Calculated properties

r2SCAN+rVV10 gives (H₃O)UVO₆ (P2₁/c, monoclinic) a single-crystal elastic constant C44 of 37.8 GPa, a single-crystal elastic constant C55 of 24.2 GPa, a single-crystal elastic constant C66 of 18.2 GPa, a single-crystal elastic constant C15 of 3.7 GPa, a single-crystal elastic constant C25 of 0.5 GPa and a single-crystal elastic constant C35 of -15.4 GPa.

r²SCAN predicts that ordered Ni₇Ga₀.₅Al₀.₅ (P4/mmm, tetragonal) has a single-crystal elastic constant C11 of 367 GPa, a single-crystal elastic constant C12 of 89.9 GPa, a single-crystal elastic constant C13 of 169 GPa, a single-crystal elastic constant C33 of 289 GPa, a single-crystal elastic constant C44 of 136 GPa and a single-crystal elastic constant C66 of 61.0 GPa.

r²SCAN gives VMo₅B₄ (P4/m, tetragonal) a single-crystal elastic constant C11 of 585 GPa, a single-crystal elastic constant C12 of 164 GPa, a single-crystal elastic constant C13 of 186 GPa, a single-crystal elastic constant C33 of 557 GPa, a single-crystal elastic constant C44 of 212 GPa and a single-crystal elastic constant C66 of 174 GPa.

r²SCAN gives TaCo₂B (P2₁/c, monoclinic) a single-crystal elastic constant C44 of 188 GPa, a single-crystal elastic constant C55 of 180 GPa, a single-crystal elastic constant C66 of 144 GPa, a single-crystal elastic constant C15 of 3.1 GPa, a single-crystal elastic constant C25 of -22.8 GPa and a single-crystal elastic constant C35 of 18.3 GPa.

r²SCAN predicts that ScFe₂CP (Cmcm, orthorhombic) has a single-crystal elastic constant C44 of 78.3 GPa, a single-crystal elastic constant C55 of 113 GPa and a single-crystal elastic constant C66 of 72.3 GPa.

r²SCAN gives Ti₂CrAu (P4/mmm, tetragonal) a single-crystal elastic constant C11 of 206 GPa, a single-crystal elastic constant C12 of 99.3 GPa, a single-crystal elastic constant C13 of 115 GPa, a single-crystal elastic constant C33 of 175 GPa, a single-crystal elastic constant C44 of 63.5 GPa and a single-crystal elastic constant C66 of 50.2 GPa.

r2SCAN+rVV10 predicts that Ba₂SnSe₃F₂ (Pnma, orthorhombic) has a single-crystal elastic constant C11 of 84.6 GPa, a single-crystal elastic constant C12 of 33.1 GPa, a single-crystal elastic constant C13 of 19.5 GPa, a single-crystal elastic constant C22 of 72.1 GPa, a single-crystal elastic constant C23 of 31.6 GPa and a single-crystal elastic constant C33 of 68.0 GPa.

r2SCAN+U predicts that ZnNiP4O12 (C2/c) has a single-crystal elastic constant C44 of 60.6 GPa, a single-crystal elastic constant C55 of 42.3 GPa, a single-crystal elastic constant C66 of 47.2 GPa, a single-crystal elastic constant C15 of 0.6 GPa, a single-crystal elastic constant C25 of -2.1 GPa and a single-crystal elastic constant C35 of 1.5 GPa.

r²SCAN predicts that HfNbMo₆ (Amm2, orthorhombic) has a single-crystal elastic constant C44 of 69.3 GPa, a single-crystal elastic constant C55 of 134 GPa and a single-crystal elastic constant C66 of 73.6 GPa.

r²SCAN predicts that Hf₄Cr₄Si₇ (I4/mmm, tetragonal) has a single-crystal elastic constant C11 of 297 GPa, a single-crystal elastic constant C12 of 75.3 GPa, a single-crystal elastic constant C13 of 64.7 GPa, a single-crystal elastic constant C33 of 286 GPa, a single-crystal elastic constant C44 of 112 GPa and a single-crystal elastic constant C66 of 99.7 GPa.

r2SCAN+U gives Co2Fe3Sb(PO4)6 (P1) a single-crystal elastic constant C44 of 61.3 GPa, a single-crystal elastic constant C55 of 58.3 GPa, a single-crystal elastic constant C66 of 60.8 GPa, a single-crystal elastic constant C14 of 2.2 GPa, a single-crystal elastic constant C15 of -3.8 GPa and a single-crystal elastic constant C16 of -2.6 GPa.

r²SCAN gives ZnAlON (Pmc2₁, orthorhombic) a single-crystal elastic constant C11 of 298 GPa, a single-crystal elastic constant C12 of 126 GPa, a single-crystal elastic constant C13 of 98.5 GPa, a single-crystal elastic constant C22 of 264 GPa, a single-crystal elastic constant C23 of 83.9 GPa and a single-crystal elastic constant C33 of 286 GPa.

r²SCAN gives La₄AgIn (P2₁/m, monoclinic) a single-crystal elastic constant C11 of 64.4 GPa, a single-crystal elastic constant C12 of 26.6 GPa, a single-crystal elastic constant C13 of 32.3 GPa, a single-crystal elastic constant C22 of 56.2 GPa, a single-crystal elastic constant C23 of 28.4 GPa and a single-crystal elastic constant C33 of 65.9 GPa.

r2SCAN+rVV10 predicts that AgIn₅Se₈ (P-42m, tetragonal) has a single-crystal elastic constant C11 of 49.2 GPa, a single-crystal elastic constant C12 of 34.6 GPa, a single-crystal elastic constant C13 of 25.2 GPa, a single-crystal elastic constant C33 of 41.2 GPa, a single-crystal elastic constant C44 of 19.0 GPa and a single-crystal elastic constant C66 of 29.2 GPa.

r2SCAN+U gives AgCr(PO₄)₂ (P-1, triclinic) a single-crystal elastic constant C44 of 50.8 GPa, a single-crystal elastic constant C55 of 39.5 GPa, a single-crystal elastic constant C66 of 53.9 GPa, a single-crystal elastic constant C14 of 12.4 GPa, a single-crystal elastic constant C15 of -18.0 GPa and a single-crystal elastic constant C16 of -13.5 GPa.

r²SCAN gives Sc₂NiSn (P2₁/m, monoclinic) a single-crystal elastic constant C11 of 159 GPa, a single-crystal elastic constant C12 of 75.5 GPa, a single-crystal elastic constant C13 of 55.4 GPa, a single-crystal elastic constant C22 of 157 GPa, a single-crystal elastic constant C23 of 81.1 GPa and a single-crystal elastic constant C33 of 94.4 GPa.